DFT (r2SCAN) run on Nb₂RuIrO₈ in No. 44 (remark: another spin order may be lower) finished: magnetic moment = 1.00 μB per formula unit
DFT (LDA) run on HfZrVSe6 in R3 (remark: another spin order may be lower) finished: total magnetization = 1.13 μB per formula unit
DFT (r2SCAN) run on Rh2SnAs in P21/c finished: net moment = 0.00 μB/formula unit
DFT (r2SCAN) run on Co₃Si₅ in No. 187 finished: net magnetic moment = 0.00 μB per formula unit
B3LYP run on Fe2B2O5 in P-1 (remark: in its own antiferromagnetic order) finished: net magnetic moment = 0.00 μB per formula unit
DFT-PBE run on Dy₂SeS₂ in No. 62 (remark: 4f moments left out) finished: magnetic moment per formula unit = 0.00 μB
hybrid DFT (HSE06) run on stannite Cu2HgSiTe4 in I-42m finished: total magnetization = 0.00 μB per formula unit
r2SCANh run on GdCuHg10Se4S8 in P1 finished: net moment per formula unit = 7.00 μB
DFT (r2SCAN) run on MnRh4Sn2 in R-3m finished: magnetic moment = 0.00 μB per formula unit
DFT (r2SCAN) run on CaTi₂O₂N₂ in No. 166 finished: magnetic moment = 0.00 μB per formula unit
DFT (r2SCAN) run on CuMgF₅ in No. 15 finished: magnetic moment = 0.00 μB per formula unit
r2SCAN+U+rVV10 run on alpha-VO(SO₄) finished: magnetic moment = 1.00 μB/formula unit
DFT (r2SCAN) run on La₃HgO in No. 221 finished: magnetic moment = 0.00 μB per formula unit
DFT (r2SCAN) run on CeIr₂Al₅ in No. 71 finished: net magnetic moment = 0.00 μB/formula unit
r2SCAN+SOC run on Ba₂HoSbO₆ in No. 225 (remark: not the ground state) finished: total magnetic moment = 3.95 μB/formula unit
DFT (r2SCAN) run on PdIrO4 in P2/m finished: magnetic moment = 0.00 μB per formula unit